Calculated properties

SnCdS2 (R-3m, rhombohedral) / DFT (PBEsol) / cell volume V (hexagonal axes): 261.7 Å³ / number of formula units Z: 3